First-principles data

SnAuCu (F-43m, no. 216) by r2SCAN -> frequency of the lowest Γ-point optical mode (negative values denote imaginary frequencies) 100.0 cm^-1, average linear thermal expansion coefficient at 300 K 17.87 ppm/°C, Grüneisen parameter at 300 K 2.508, molar heat capacity at constant pressure and 300 K 76.32 J/(mol K), entropy S at T = 298.15 K 136.29 J/(mol K)
GeTaSe4 (C2/m) by r2SCAN+rVV10 -> hull distance 58 meV atom⁻¹, cohesive energy E_c 4.43 eV atom⁻¹, total density of states (TDOS) at E_F 0.34 per eV per atom, γ_bare 4.74 mJ/(mol K²), volumetric mass density 6.73 g/cc, ΔH_f (incl. SOC) -0.562 eV atom⁻¹
Sc15Zn8BiO32 (R-3m, no. 166) by r2SCAN, harmonic, at constant volume -> harmonic heat capacity C_V at 298 K (r2SCAN) 1092 J/(mol K)
Cu3Sn with 6/30 substitution of Cu atoms by Au by r2SCAN -> volumetric change from elements to compound -7.69 %, enthalpy of formation -0.01024 eV/atom, energy relative to competing phases 0.060 eV/atom
Co2NbB2 (Cmc2_1, no. 36) by r2SCAN -> hull distance 53 meV atom⁻¹, cohesive energy E_c 6.10 eV atom⁻¹, total density of states (TDOS) at E_F 0.67 per eV per atom, γ_bare 7.90 mJ/(mol K²), volumetric mass density 8.01 g/cc
Zn2Zr3Hf (P4/mmm, no. 123) by r2SCAN -> hull distance 28 meV atom⁻¹, cohesive energy E_c 4.59 eV atom⁻¹, total density of states (TDOS) at E_F 0.79 per eV per atom, γ_bare 11.16 mJ/(mol K²), volumetric mass density 8.07 g/cc, ΔH_f (incl. SOC) -0.197 eV atom⁻¹
Cu11Sb3 alloyed with Au at 10 of 22 Cu positions and Zn at 2 of 6 Sb positions by r2SCAN (remark: it fails the test of stability) -> volumetric change from elements to compound -4.26 %, enthalpy of formation 0.00716 eV/atom, energy relative to competing phases 0.081 eV/atom
rock-salt ScSb (Fm-3m) by r2SCAN, harmonic, at constant volume -> harmonic heat capacity C_V at 298 K (r2SCAN) 47.4 J/(mol K)
AgAl (Pmmn) by PET-OMAD-S (machine-learned potential) -> average linear thermal expansion coefficient at 300 K 15.46 ppm/°C, Grüneisen parameter at 300 K 1.872, molar heat capacity at constant pressure and 300 K 48.06 J/(mol K), entropy S at T = 298.15 K 67.36 J/(mol K)
Ga3InZn (I4mm, no. 107) by r2SCAN -> hull distance 50 meV atom⁻¹, cohesive energy E_c 2.43 eV atom⁻¹, total density of states (TDOS) at E_F 0.31 per eV per atom, γ_bare 3.70 mJ/(mol K²), volumetric mass density 6.65 g/cc
PdLa2P2 (P6_3/mmc, no. 194) by r2SCAN -> hull distance 1 meV atom⁻¹, cohesive energy E_c 5.34 eV atom⁻¹, total density of states (TDOS) at E_F 0.22 per eV per atom, γ_bare 2.60 mJ/(mol K²), volumetric mass density 6.21 g/cc
ZnCdHg2S4 (I-42m, no. 121) by r2SCAN -> S_vib(50 K) 66.4 J/(mol K), S_vib(100 K) 133.6 J/(mol K), S_vib(200 K) 236.8 J/(mol K), S_vib(298 K) 308.8 J/(mol K), S_vib(600 K) 442.4 J/(mol K), S_vib(1000 K) 543.2 J/(mol K)